Q: What does HSE06 give for ordered Cd0.5Hg0.5Se0.25S0.5Te0.25 [Pm] (+2% uniaxial deformation along [010], cell otherwise fixed)?
A: The calculated direct band gap is 0.348 eV.